Ba2InAlO5 (P63/mmc), Ba migration by the vacancy mechanism, charge: 2, path: the easiest
functional: HSE06 on a learned potential's paths
migration energy: 1.65 eV

ZrO2 (P21/c), Al migration by the vacancy mechanism, monoclinic, on Zr's site, paired with a vacancy of Zr, charge -5
functional: HSE06 hybrid DFT
remark: The guest and the vacancy have formal charges of one sign, so they may repel, and be kept together only by the definition
migration energy (Em) parallel to [0 0 1]: 2.05 eV
highest solute-jump saddle-point energy Esp: 1.37 eV

SeZn, gallium hopping between interstitial positions, triply positive
functional: r2SCAN meta-GGA
remark: this method missed its lab check
migration energy for three-dimensional diffusion: 1.90 eV

tetragonal BaMoO4, barium vacancy (V_Ba) diffusion, ion charge: 2, path: the easiest
functional: r2SCAN on a learned potential's paths
migration energy: 1.62 eV

rutile GeO2 (P4_2/mnm, no. 136), chromium hopping between interstitial positions, triply positive, unpaired electrons: 3
functional: r2SCAN meta-GGA
migration energy (Em) parallel to [1 0 0]: 1.79 eV
Em (3D, upper bound): 1.88 eV

ordered zinc-blende In0.5Ga0.5As (P-4m2, no. 115), titanium hopping between interstitial positions, doubly positive, unpaired electrons: 2
functional: r2SCAN meta-GGA
barrier to migration along the (0 0 1) plane: 0.92 eV
Em (3D, upper bound): 1.10 eV

HfO2 (P21/c), Sc migration by the vacancy mechanism, monoclinic, on Hf's site, paired with a vacancy of Hf, charge -5
functional: r2SCAN meta-GGA
remark: The guest and the vacancy have formal charges of one sign, so they may repel, and be kept together only by the definition
migration energy (Em) parallel to [0 0 1]: 2.37 eV
highest solute-jump saddle-point energy Esp: 2.36 eV
upper bound on the migration barrier in the (1 0 0) plane: 2.86 eV
Em (3D, upper bound): 3.75 eV

CaO5Si2 (P-1, no. 2), calcium vacancy (V_Ca) diffusion, ion charge: 2, path: the easiest
functional: HSE06 on a learned potential's paths
migration energy: 3.02 eV

zircon-type HfO4Si, hydrogen hopping between interstitial positions, singly negative
functional: r2SCAN meta-GGA
remark: this method missed its lab check
migration energy for three-dimensional diffusion: 0.45 eV

AlAs, argon hopping between interstitial positions, net charge 0
functional: r2SCAN meta-GGA
migration barrier in all three dimensions: 1.16 eV

bixbyite O3Y2, magnesium hopping between interstitial positions, doubly positive
functional: RPA+ on r2SCAN's orbitals
remark: this method missed its lab check
migration energy for three-dimensional diffusion: 1.06 eV

corundum Al2O3, vacancy-mediated nitrogen diffusion on the oxygen sublattice, singly negative
functional: RPA+ on r2SCAN's orbitals
remark: At the highest saddle the closed shell isn't the lowest electronic state; this method missed its lab check
migration energy for three-dimensional diffusion: 5.34 eV

Ga2O3, As migration by the interstitial mechanism, β-phase, charge +3
functional: RPA+ on HSE06's orbitals
remark: this method missed its lab check
energy barrier to migration along [0 1 0]: 0.78 eV

AlN, tungsten hopping between interstitial positions, doubly positive, unpaired electrons: 2
functional: HSE06 hybrid DFT
barrier to migration along the (0 0 1) plane: 2.04 eV

zinc-blende SZn (F-43m, no. 216), tungsten hopping between interstitial positions, net charge 0
functional: HSE06 hybrid DFT
remark: The program warned of excitonic_instability at the lowest form or on the highest hop, so an electronic state may not be the lowest; At the highest saddle the closed shell isn't the lowest electronic state; If the spin changes on the way, to 4 unpaired electrons, the barrier in r2SCAN could be as low as 0.61 eV; If the spin changes on the way, to 4 unpaired electrons, the barrier in HSE06 could be as low as 0.64 eV; If the spin changes on the way, to 2 unpaired electrons, the barrier in r2SCAN in the smaller cell could be as low as 0.98 eV
migration barrier in all three dimensions: 1.50 eV

rutile O2Sn, lithium hopping between interstitial positions, singly positive
functional: HSE06 hybrid DFT
remark: this method missed its lab check
energy barrier to migration along [0 0 1]: 0.15 eV

GaP, vacancy-mediated beryllium diffusion on the gallium sublattice, net charge -4
functional: HSE06 hybrid DFT
remark: The guest and the vacancy have formal charges of one sign, so they may repel, and be kept together only by the definition
migration barrier in all three dimensions: 2.20 eV
highest solute-jump saddle-point energy Esp: 2.20 eV

MgO (Fm-3m), C migration by the interstitial mechanism, rock-salt, charge +4
functional: HSE06 hybrid DFT
migration barrier in all three dimensions: 2.69 eV

SiO2, N migration by the vacancy mechanism, α-quartz, on O's site, paired with a vacancy of O, charge -1
functional: HSE06 hybrid DFT
remark: At the highest saddle the closed shell isn't the lowest electronic state; this method missed its lab check
energy barrier to migration along [0 0 1]: 5.11 eV

zinc-blende AsB (F-43m, no. 216), vacancy-mediated hafnium diffusion on the boron sublattice, doubly negative
functional: HSE06 hybrid DFT
remark: In r2SCAN the search met a form with two or more host atoms on other elements' sites, 1.5 eV under the path's top; In r2SCAN, at the lowest form, the triplet lies only +0.37 eV from the closed shell before it relaxes, and it has a path only in the smaller cell
migration barrier in all three dimensions: 3.19 eV

Ge3NiY (Cmmm, no. 65), germanium vacancy (V_Ge) diffusion, path: the easiest
functional: r2SCAN on a learned potential's paths
migration energy: 0.65 eV

TiSi2 (Fddd), Mo migration by the vacancy mechanism, C54, on Ti's site, paired with a vacancy of Ti
functional: r2SCAN meta-GGA
remark: In r2SCAN the search met a form with two or more host atoms on other elements' sites, 1.2 eV under the path's top
migration barrier in all three dimensions: 5.07 eV

MnPd2 (Pnma, no. 62), palladium vacancy (V_Pd) diffusion, path: the easiest
functional: r2SCAN on a learned potential's paths
migration energy: 1.00 eV

CaCu2O4 (I41/a), Ca migration by the vacancy mechanism, charge: 2, path: the easiest
functional: r2SCAN on a learned potential's paths
migration energy: 1.75 eV